DFT results

Compound, Symmetry, Functional, Remark, Total magnetic moment per formula unit [μB]
LiMg8Zn4Ta7N20, P1, r²SCAN, -, 0.00
Ti5Bi, P-62m, r²SCAN+rVV10, -, 0.07
TlFeO2, R3m, r²SCAN+U, -, 0.00
α-NaAlO2, R-3m, r²SCAN, -, 0.00
LiCu2Sn, P63/mmc, r²SCAN, -, 0.00
CuIn4O3(OH)9, P1, r²SCAN+rVV10, -, 0.00
Na5Sr2Sb3, I4/mmm, r²SCAN, -, 0.00
CsGdHgSe3, Cmcm, vdW-DF2, in its own antiferromagnetic order, 0.00
V2ZnSn2, C2/m, r²SCAN, -, 0.00
SrCaZn3Se5, P213, r²SCAN+rVV10, -, 0.00
antiperovskite Co3ZnC, -, TASK, other calculations of this phase find no net moment, 3.59
SrCrO3, P3121, r²SCAN+U, -, 0.00
HfMnNi6, P63/mmc, r²SCAN, -, 5.58
LaO(O2), C2/m, r²SCAN+rVV10, -, 0.00
Bi2TeS2, R3m, r²SCAN+rVV10, -, 0.00
Mn2Ru6N, P-3m1, r²SCAN, -, 0.00
SrO2, I4/mmm, r²SCAN, -, 0.00
Th3NpO4Se4, I4mm, r²SCAN, another spin order may be lower, 3.00
La2Fe12Si7, P-6, r²SCAN, -, 26.91
Na2CoMnO4, P2/c, r²SCAN, another spin order may be lower, 3.00
WTeS, P63mc, r²SCAN+D4, -, 0.00
CsBr3Cl2, P63/mmc, r²SCAN+rVV10, -, 0.00
Pb2TeSe, R-3m, r²SCAN, -, 0.00
Pd5Au7, Imm2, r²SCAN, -, 0.00